Within DFT (r2SCAN), Au2Al3Pb in R-3m is found to have a unit cell volume (hexagonal axes) of 755.3 Å³ and a number of atoms in the cell of 36.
LaAlSe₂ in Pm was studied in TPSSh, where its unit cell volume (4 atoms) equals 98.38 Å³.
Fr₂PdBr₂Cl₂ in Cmce was studied in r2SCAN+rVV10, where its cell volume (Z = 4) equals 973.0 Å³.
Within DFT (PBEsol), Na2TaNbS6 in R3 is found to have a cell volume V (hexagonal axes) of 628.3 Å³, a number of formula units Z of 3 and a volume per atom of 20.94 Å³.
Within BEEF-vdW, Mn₂MoAl in Fm3̄m is found to have a volume of the conventional unit cell of 205.3 Å³ and a number of formula units Z of 4.
Within DFT-LDA, CoRuPt2Ni4 in Pmmm is found to have a cell volume (Z = 1) of 93.64 Å³ and a volume per atom of 11.70 Å³.
Tl2MgFCl3 in Immm was studied in hybrid DFT (HSE06), where its unit-cell volume (14 atoms) equals 347.9 Å³.
Within hybrid DFT (HSE06), Lu3Au5 in P-62m is found to have a cell volume V (8 atoms) of 170.5 Å³ and a volume per atom of 21.31 Å³.
ordered GaTe₀.₂₅Se₀.₅S₀.₂₅ in R3m was studied in PET-MAD-S 1.6+D3(BJ) (machine-learned potential), where its unit cell volume (hexagonal axes, 24 atoms) equals 598.6 Å³ and its volume per atom equals 24.94 Å³.
Within PET-OMat-S (machine-learned potential), NaCrO₂ (sodium chromite) in C2/m (remark: doubtful: this method may have relaxed the cell to another structure than the given one) is found to have a conventional cell volume of 85.99 Å³, a number of formula units Z of 2 and a volume per atom of 10.75 Å³.
ordered Mg₀.₅Zn₀.₅ in Amm2 was studied in PET-MAD-S 1.6 (machine-learned potential), where its unit cell volume equals 72.00 Å³ and its number of atoms in the cell equals 4.
RbCu₂VS₄ in Ama2 was studied in DFT (r2SCAN), where its unit-cell volume (32 atoms) equals 734.4 Å³.
Hg₂O (mercurous oxide) in Cmcm was studied in r2SCAN+rVV10, where its unit cell volume equals 230.5 Å³ and its number of atoms in the cell equals 12.
Within AM05, Ca₂TiSnO₆ in Fm3̄m is found to have a unit-cell volume of 494.9 Å³ and a number of atoms in the cell of 40.
Within r2SCAN+rVV10, Rb3Tb2TmTe6 in C2/m is found to have a unit-cell volume (Z = 2) of 876.2 Å³ and a volume per atom of 36.51 Å³.
Within RPBE, MnVO₄ in Cmmm is found to have a volume of the conventional unit cell (12 atoms) of 120.3 Å³ and a volume per atom of 10.02 Å³.